{"formula": "langasite-type Ba3Fe3NbO14Si2", "case": "at 300 K", "xc": "r2SCAN+U", "median free path (heat carriers) [nm]": 24, "median speed (heat carriers) [km/s]": 2.5, "median lifetime (heat carriers) [ps]": 7.7}
{"formula": "MgThSe3 (magnesium thorium selenide)", "sg": "Cmcm", "xc": "DFT (r2SCAN)", "field gradient Vzz (Mg) [×10²¹ V/m²]": -1.66, "field gradient's asymmetry (Mg)": 0.04, "quadrupole coupling size (Mg) [MHz]": 7.99, "highest NQR line (Mg) [MHz]": 2.40, "field gradient Vzz (Th) [×10²¹ V/m²]": -17.6, "field gradient's asymmetry (Th)": 0.38}
{"formula": "ordered Hg0.75Zn0.25Se0.5Te0.5", "sg": "R3m", "xc": "Stillinger-Weber (force field)", "volume [Å³/atom]": 30}
{"formula": "CaLaCo", "sg": "C2/m", "xc": "r2SCAN+rVV10", "electrons outside the atoms per formula unit": 0.08}
{"formula": "Ni-In compound Ni3In", "sg": "Pm-3m", "case": "-1.2% uniaxial strain along [001]", "xc": "DFT (PBEsol)", "net magnetic moment [μB/atom]": 0.2}
{"formula": "C12H12BN8Tl", "sg": "P-1", "xc": "r2SCAN+rVV10", "elastic constant (C44) [GPa]": 5.8, "elastic constant (C55) [GPa]": 8.0, "elastic constant (C66) [GPa]": 6.4, "elastic constant (C14) [GPa]": 0.9, "elastic constant (C15) [GPa]": -0.8, "elastic constant (C16) [GPa]": -0.4}
{"formula": "monoclinic HfO2", "sg": "P21/c", "case": "N on O's site next to interstitial Li", "xc": "hybrid DFT (HSE06)", "remark": "some electrons of N_O–Li_i(-2) may be the host's own", "transition level above valence band (0/-2) [eV]": 5.63, "transition level below conduction band (0/-2) [eV]": 0.06}
{"formula": "SrHfSb2 (strontium hafnium antimonide)", "sg": "R-3m", "case": "(0001) surface plane, terminated by half a layer of Sr over Sb", "xc": "r2SCAN+rVV10", "tensile surface stress averaged over directions [N/m]": 0.3}
{"formula": "Mg-Hf-Co compound MgHfCo4", "sg": "F-43m", "xc": "DFT (r2SCAN)", "unscreened plasma energy of free electrons [eV]": 3.94, "lowest plasmon [eV]": 8.73, "plasmonic quality −ε1/ε2 at 633 nm": 0.32, "sunlight absorbed by an opaque piece [%]": 36, "daylight through a 10 nm film [%]": 24, "mean interband ε2 from 800 to 2500 nm": 56}
{"formula": "Tl2Ac2NpS6 (thallium actinium neptunium sulfide)", "sg": "C2/m", "xc": "r2SCAN+rVV10", "computed band gap [eV]": 1.4}
{"formula": "GeKSe3", "sg": "P-1", "xc": "r2SCAN + spin-orbit coupling", "r2SCAN gap with the coupling [eV]": 1.61}
{"formula": "ordered TiTa0.5Nb0.5", "sg": "Cmcm", "xc": "DFT (r2SCAN)", "magnetisation [T]": 0.34, "spin polarisation at Fermi level [%]": 20}
{"formula": "BF3·HF", "sg": "P-1", "xc": "G0W0 from r2SCAN", "computed least direct gap by G0W0 with spin-orbit coupling [eV]": 14.29, "computed excess of the least direct gap over the band gap by G0W0 with spin-orbit coupling [eV]": 0.10}
{"formula": "Re2P on c-BN(001)", "xc": "DFT (r2SCAN)", "interface energy [J/m²]": 4.78}
{"formula": "Sm-Mg-Pt compound SmMgPt", "sg": "P-62m", "xc": "DFT (r2SCAN)", "elastic constant (C11) [GPa]": 112, "elastic constant (C12) [GPa]": 71.3, "elastic constant (C13) [GPa]": 75.3, "elastic constant (C33) [GPa]": 114, "elastic constant (C44) [GPa]": 29.4}
{"formula": "LaHfO2N (lanthanum hafnium oxynitride)", "sg": "I212121", "xc": "DFT (r2SCAN)", "powder d [pm/V]": 6.11, "largest d with pump and harmonic polarised alike [pm/V]": 8.35, "Miller ratio [pm/V]": 0.055}